According to DFT (r2SCAN), B2 BePd has a volume of the unit cell of 22.24 Å³, a number of formula units Z of 1 and a volume per atom of 11.12 Å³. According to hybrid DFT (HSE06), MoV2TaC4 (space group R3m) has a cell volume (hexagonal axes, Z = 3) of 232.0 Å³. At the hybrid DFT (HSE06) level, Au3 V1 (space group Pm-3m) shows a unit-cell volume of 69.94 Å³ and a number of formula units Z of 1. According to DFT (PBEsol), VAu (space group Pmma) has a volume of the unit cell of 59.16 Å³ and a number of atoms in the cell of 4. According to hybrid DFT (HSE06), Al1 Cu2 In1 S4 (space group I-42m) has a conventional cell volume of 319.8 Å³ and a number of formula units Z of 2. According to DFT (LDA), Bi1 Na1 O6 Zr2 (space group R3) has a conventional cell volume (hexagonal axes) of 394.4 Å³ and a number of formula units Z of 3. According to HSE06+D3(BJ), N2 O2 Se3 (space group C2/c) has a cell volume of 502.8 Å³, a number of atoms in the cell of 28 and a volume per atom of 17.96 Å³. According to DFT (r2SCAN), Bi1 Pd6 Sb1 Sr2 (space group C2/m) has a unit-cell volume of 462.2 Å³, a number of formula units Z of 2 and a volume per atom of 23.11 Å³. At the DFT (r2SCAN) level, Ag5 Pt2 Rh1 (space group P3m1) shows a conventional cell volume of 129.4 Å³ and a number of atoms in the cell of 8. At the DFT (r2SCAN) level, Ag4 Mg3 (space group I4/mmm) shows a unit cell volume of 250.3 Å³ and a number of formula units Z of 2. At the mBEEF level, NbRu2Al6 (space group Fmmm) (remark: doubtful) shows a volume of the unit cell of 525.1 Å³, a number of formula units Z of 4 and a volume per atom of 14.59 Å³. At the HSE06+D3 level, C2N4O4S3 (space group C2/c) shows a conventional cell volume (52 atoms) of 816.9 Å³. At the rev-vdW-DF2 level, Hf1 Se4 Sn1 (space group P2/m) shows a unit-cell volume (Z = 1) of 155.1 Å³. At the r²SCAN+rVV10 level, O6 Sr3 Ta1 (space group P2_1/c) shows a volume of the unit cell (Z = 2) of 301.4 Å³. According to DFT (r2SCAN), PbSi5 (space group P3m1) has a cell volume of 137.2 Å³, a number of atoms in the cell of 6 and a volume per atom of 22.87 Å³. According to DFT (r2SCAN), Ir1 O4 Ti1 (space group Cmmm) has a cell volume V of 127.2 Å³ and a number of formula units Z of 2. At the DFT (r2SCAN) level, Ca2 P1 (space group R-3m) shows a unit cell volume (hexagonal axes, Z = 3) of 306.0 Å³ and a volume per atom of 34.00 Å³. At the r²SCAN+SOC level, Ga1 Ge1 La1 Zn2 (space group Imm2) shows a cell volume V (10 atoms) of 196.0 Å³. According to DFT (r2SCAN), Fr1 O3 Pa1 (space group Pm-3m) has a cell volume (Z = 1) of 88.65 Å³. According to DFT (r2SCAN), Sc2SiSe (space group Cmcm) has a unit cell volume (16 atoms) of 306.7 Å³. According to r²SCAN+D4, orthorhombic YFeO3 (space group Pnma) has a unit cell volume of 222.8 Å³, a number of atoms in the cell of 20 and a volume per atom of 11.14 Å³. At the r²SCAN+rVV10 level, Co2 Ta1 Te2 (space group Pnma) shows a unit cell volume of 790.8 Å³ and a number of atoms in the cell of 40. At the SevenNet-0 (machine-learned potential) level, CdHfO3 (space group Pnma) shows a cell volume V (Z = 4) of 255.1 Å³. At the DFT (r2SCAN) level, Al7 Cr1 O48 Ta16 (space group Cmmm) shows a cell volume of 1551 Å³, a number of atoms in the cell of 144 and a volume per atom of 10.77 Å³. At the rVV10 level, Ag2 Ge3 (space group P6_3/mmc) shows a volume of the conventional unit cell (10 atoms) of 208.8 Å³. At the rVV10 level, Ni3 Sb1 (space group Pm-3m) shows a cell volume V (Z = 1) of 53.18 Å³. According to PET-OMat-S (machine-learned potential), Ni1 P2 (space group Pnnm) has a unit cell volume (6 atoms) of 83.60 Å³ and a volume per atom of 13.93 Å³. At the rVV10 level, Mn3 Sn1 (space group Fm-3m) (remark: not the ground state; doubtful) shows a unit-cell volume (Z = 4) of 221.7 Å³. At the DFT (PBEsol) level, TlInCdGeS4 (space group I222) shows a conventional cell volume of 378.3 Å³, a number of atoms in the cell of 16 and a volume per atom of 23.64 Å³. At the MACE-MPA-0 (machine-learned potential) level, Ir4 Ni1 Pt1 (space group Pm) shows a unit cell volume (12 atoms) of 169.5 Å³. According to optB88-vdW, Mn1 P2 (space group P6/mmm) (remark: not the ground state; doubtful: this method may have relaxed the cell to another structure than the given one) has a unit-cell volume of 44.19 Å³ and a number of atoms in the cell of 3. According to hybrid DFT (HSE06), Ge1 Hf1 O4 (space group I4_1/a) has a unit-cell volume (24 atoms) of 247.4 Å³.